At the r2SCAN+U level, Ni$_5$O$_4$(AsO$_4$)$_2$ in C2, No. 5 shows an energy above the hull (EAH) of 96 meV per atom and a D$_{calc}$ of 5.22 g/cm^3.
At the r²SCAN level, CsPdP$_4$O$_{12}$ in P2$_1$, No. 4 shows an energy above the hull (EAH) of 0.0 meV per atom, an energy of cohesion of 4.97 eV atom⁻¹ and a D$_{calc}$ of 3.51 g/cm^3.